Calculated properties

We ran DFT-r2SCAN on a neutral B vacancy in Ba3Ti3O6(BO3)2 (space group P-62m) (B-rich) and found that its formation energy before geometry optimization is 10.81 eV and its change in net magnetic moment is 1 μB.
We ran DFT-r2SCAN on a neutral Sn vacancy in HfSnO4 (space group Cmmm) (Sn-rich) and found that its formation energy before geometry optimization is 14.01 eV and its change in net magnetic moment is 2 μB.
We ran DFT-r2SCAN on a neutral Ga vacancy in Fe5Ga (space group Cmmm) (Ga-rich) (remark: ends as Fe on Ga's site beside a vacancy of Fe) and found that its formation energy before geometry optimization is 2.69 eV and its change in net magnetic moment is -0.1 μB.
When a neutral missing Cr atom (v_Cr) in AlCr4B6 MAB phase (site 4i at 0 0.31 0, Cr-rich) is calculated with DFT-r2SCAN, the formation energy before geometry optimization is 1.94 eV and the change in net magnetic moment is -4.7 μB.